DFT results

With DFT (r2SCAN), we obtain for LaY3Cu2 (P4/mmm) an Im ε$_{inter}$ at ħω = 3 eV of 6.4 and an Im ε$_{inter}$ at ħω = 5 eV of 6.4.
With DFT (r2SCAN), we obtain for Y$_{3}$Ni$_{6}$Al$_{2}$ (Im$\bar{3}$m) an Im ε$_{inter}$ at ħω = 3 eV of 11 and an Im ε$_{inter}$ at ħω = 5 eV of 5.8.
With DFT (r2SCAN), we obtain for Ta$_{2}$Nb (I4/mmm) an Im ε$_{inter}$ at ħω = 3 eV of 17 and an Im ε$_{inter}$ at ħω = 5 eV of 19.
With DFT (r2SCAN), we obtain for rock salt holmium monoselenide an Im ε$_{inter}$ at ħω = 3 eV of 1.4 and an Im ε$_{inter}$ at ħω = 5 eV of 5.1.
Calculations on YScCu$_{4}$ (F$\bar{4}$3m) with DFT (r2SCAN) yield an Im ε$_{inter}$ at ħω = 3 eV of 8.4 and an Im ε$_{inter}$ at ħω = 5 eV of 8.8.
Calculations on Sr$_{2}$MgRh$_{4}$Bi$_{3}$ (P$\bar{4}$m2) with DFT (r2SCAN) yield an Im ε$_{inter}$ at ħω = 0.5 eV of 56, an Im ε$_{inter}$ at ħω = 0.75 eV of 35, an Im ε$_{inter}$ at ħω = 1 eV of 30, an Im ε$_{inter}$ at ħω = 1.25 eV of 21, an Im ε$_{inter}$ at ħω = 1.5 eV of 17 and an Im ε$_{inter}$ at ħω = 2 eV of 16.
With DFT (r2SCAN), we obtain for SrCa2Au2 (Cmc21) an Im ε$_{inter}$ at ħω = 0.5 eV of 61, an Im ε$_{inter}$ at ħω = 0.75 eV of 42, an Im ε$_{inter}$ at ħω = 1 eV of 39, an Im ε$_{inter}$ at ħω = 1.25 eV of 26, an Im ε$_{inter}$ at ħω = 1.5 eV of 18 and an Im ε$_{inter}$ at ħω = 2 eV of 9.0.
With DFT (r2SCAN), we obtain for TmNiAl$_{4}$ (Cmcm) an Im ε$_{inter}$ at ħω = 3 eV of 19 and an Im ε$_{inter}$ at ħω = 5 eV of 7.8.
Calculations on YMnCoP$_{2}$ (I$\bar{4}$m2) with DFT (r2SCAN) yield an Im ε$_{inter}$ at ħω = 0.5 eV of 32, an Im ε$_{inter}$ at ħω = 0.75 eV of 28, an Im ε$_{inter}$ at ħω = 1 eV of 25, an Im ε$_{inter}$ at ħω = 1.25 eV of 21, an Im ε$_{inter}$ at ħω = 1.5 eV of 22 and an Im ε$_{inter}$ at ħω = 2 eV of 16.
Calculations on MgTiAg$_{2}$ (Fm$\bar{3}$m) with DFT (r2SCAN) yield an Im ε$_{inter}$ at ħω = 3 eV of 11 and an Im ε$_{inter}$ at ħω = 5 eV of 11.
Calculations on Ba$_{2}$Pd$_{2}$In (Fdd2) with DFT (r2SCAN) yield an Im ε$_{inter}$ at ħω = 0.5 eV of 36, an Im ε$_{inter}$ at ħω = 0.75 eV of 42, an Im ε$_{inter}$ at ħω = 1 eV of 31, an Im ε$_{inter}$ at ħω = 1.25 eV of 28, an Im ε$_{inter}$ at ħω = 1.5 eV of 23 and an Im ε$_{inter}$ at ħω = 2 eV of 11.
Calculations on La2Pd6Ge (C2/m) with DFT (r2SCAN) yield an Im ε$_{inter}$ at ħω = 0.5 eV of 43, an Im ε$_{inter}$ at ħω = 0.75 eV of 32, an Im ε$_{inter}$ at ħω = 1 eV of 21, an Im ε$_{inter}$ at ħω = 1.25 eV of 22, an Im ε$_{inter}$ at ħω = 1.5 eV of 24 and an Im ε$_{inter}$ at ħω = 2 eV of 16.
With DFT (r2SCAN), we obtain for BaMg$_{3}$Au$_{2}$ (P6/mmm) an Im ε$_{inter}$ at ħω = 0.5 eV of 75, an Im ε$_{inter}$ at ħω = 0.75 eV of 69, an Im ε$_{inter}$ at ħω = 1 eV of 53, an Im ε$_{inter}$ at ħω = 1.25 eV of 34, an Im ε$_{inter}$ at ħω = 1.5 eV of 26 and an Im ε$_{inter}$ at ħω = 2 eV of 10.
Calculations on Sc$_{2}$ZnAl$_{3}$ (P6$_{3}$/mmc) with DFT (r2SCAN) yield an Im ε$_{inter}$ at ħω = 0.5 eV of 65, an Im ε$_{inter}$ at ħω = 0.75 eV of 45, an Im ε$_{inter}$ at ħω = 1 eV of 26, an Im ε$_{inter}$ at ħω = 1.25 eV of 20, an Im ε$_{inter}$ at ħω = 1.5 eV of 22 and an Im ε$_{inter}$ at ħω = 2 eV of 22.
With DFT (r2SCAN), we obtain for Y2Ir4GeSi3 (P-4m2) an Im ε$_{inter}$ at ħω = 0.5 eV of 42, an Im ε$_{inter}$ at ħω = 0.75 eV of 29, an Im ε$_{inter}$ at ħω = 1 eV of 35, an Im ε$_{inter}$ at ħω = 1.25 eV of 31, an Im ε$_{inter}$ at ħω = 1.5 eV of 20 and an Im ε$_{inter}$ at ħω = 2 eV of 17.
With DFT (r2SCAN), we obtain for Y$_{6}$Pd$_{2}$Ga (Immm) an Im ε$_{inter}$ at ħω = 0.5 eV of 62, an Im ε$_{inter}$ at ħω = 0.75 eV of 50, an Im ε$_{inter}$ at ħω = 1 eV of 34, an Im ε$_{inter}$ at ħω = 1.25 eV of 30, an Im ε$_{inter}$ at ħω = 1.5 eV of 27 and an Im ε$_{inter}$ at ħω = 2 eV of 16.